Compound & Symmetry & Case & observed & Theory & c [angstrom] & Volumetric mass density [g/cm³] & Average nearest-neighbour interatomic distance [angstrom] & d$_{min}$(O–first shell) [angstrom] & Longest O bond length in the first coordination shell [angstrom] & Lattice strain perpendicular to the (110) planes [%] \\
\hline
Al1 K1 O4 Si1 & I-4, no. 82 & +2.4% biaxial strain in the (110) plane & unstrained Al1 K1 O4 Si1 (kaliophilite): density 2.58 g/cm³ & r2SCAN meta-GGA & 7.776 & 2.369 & 1.811 & 1.622 & 1.750 & -1.711 \\